GAM gives AuInSe<sub>2</sub> in Fmm2, no. 42 a conventional cell volume (Z = 8) of 1047 Å³ and a volume per atom of 32.72 Å³.

r²SCAN+rVV10 predicts that GeNb<sub>2</sub>O<sub>6</sub> in C2/c, no. 15 has a conventional cell volume of 449.6 Å³, a number of atoms in the cell of 36 and a volume per atom of 12.49 Å³.

r²SCAN+D3(BJ) gives kermesite (Sb2OS2) in P-1 a conventional cell volume (Z = 4) of 441.9 Å³ and a volume per atom of 22.09 Å³.

PET-OMat-S (machine-learned potential) predicts that TiNb3P4 in Pmm2 has a conventional cell volume of 122.5 Å³ and a number of atoms in the cell of 8.

PBEsol predicts that Ag<sub>6</sub>InNi<sub>3</sub>Sb in Cm, no. 8 has a conventional cell volume of 345.7 Å³, a number of formula units Z of 2 and a volume per atom of 15.72 Å³.

r²SCAN+SOC predicts that Pt<sub>3</sub>Re in I4/mmm, no. 139 has a conventional cell volume of 119.5 Å³ and a number of formula units Z of 2.

PBE+D3(BJ) gives ordered In<sub>0.5</sub>Ga<sub>0.5</sub>Te in P-6m2, no. 187 a conventional cell volume (8 atoms) of 259.2 Å³.

WC gives Ba<sub>2</sub>CsF<sub>5</sub> in I4/mmm, no. 139 a conventional cell volume of 343.9 Å³, a number of atoms in the cell of 16 and a volume per atom of 21.50 Å³.

r2SCAN gives Ge<sub>3</sub>La<sub>2</sub>Pt<sub>2</sub>Si in Amm2, no. 38 a conventional cell volume of 333.1 Å³ and a number of formula units Z of 2.

HISS+SOC predicts that pyrite-type PbO2 in Pa-3 has a conventional cell volume (Z = 4) of 145.9 Å³.

r2SCAN gives BiSn<sub>2</sub>Y<sub>3</sub>Zr<sub>2</sub> in Cmcm, no. 63 a conventional cell volume of 835.5 Å³ and a number of formula units Z of 4.

r²SCAN+rVV10 predicts that ScAlTe in P4/nmm has a conventional cell volume of 136.6 Å³ and a number of atoms in the cell of 6.

r²SCAN+rVV10 predicts that AlCs<sub>4</sub>In<sub>3</sub>P<sub>8</sub>Si<sub>2</sub> in P2<sub>1</sub>2<sub>1</sub>2, no. 18 has a conventional cell volume (36 atoms) of 998.3 Å³ and a volume per atom of 27.73 Å³.

revTPSS predicts that lacunar spinel GaV4Se8 in F-43m has a conventional cell volume (Z = 4) of 1039 Å³ and a volume per atom of 19.99 Å³.

r²SCAN+rVV10 gives As<sub>2</sub>Mg in C2/m, no. 12 a conventional cell volume (12 atoms) of 246.1 Å³.

r²SCAN+SOC predicts that Al<sub>2</sub>CaLaSi<sub>2</sub> in C2/m, no. 12 has a conventional cell volume (Z = 2) of 273.3 Å³ and a volume per atom of 22.77 Å³.

optB86b-vdW gives LaO(OH) (lanthanum oxide hydroxide) in Pmn2<sub>1</sub>, no. 31 a conventional cell volume (Z = 2) of 104.7 Å³.

PBE gives CsI<sub>2</sub>LuS in Pnma, no. 62 a conventional cell volume (Z = 4) of 813.6 Å³.

r2SCAN predicts that CuRh<sub>2</sub>Zr in P4/mmm, no. 123 has a conventional cell volume (Z = 1) of 59.00 Å³ and a volume per atom of 14.75 Å³.

r2SCAN gives CMo<sub>3</sub>Zn<sub>3</sub> in Fd-3m, no. 227 a conventional cell volume (Z = 16) of 1448 Å³.

PBEsol gives AlBaGa<sub>6</sub>InSr in Imm2, no. 44 a conventional cell volume of 902.3 Å³, a number of formula units Z of 4 and a volume per atom of 22.56 Å³.

r2SCAN gives MgSe (magnesium selenide) in P4<sub>2</sub>/mnm, no. 136 a conventional cell volume (8 atoms) of 218.2 Å³ and a volume per atom of 27.28 Å³.

PBEsol gives AsP<sub>5</sub>Sr<sub>3</sub>Tl<sub>6</sub> in Cm, no. 8 a conventional cell volume of 822.6 Å³, a number of formula units Z of 2 and a volume per atom of 27.42 Å³.

LDA gives FeIr<sub>3</sub> in Pm-3m, no. 221 (remark: doubtful) a conventional cell volume of 51.29 Å³ and a number of formula units Z of 1.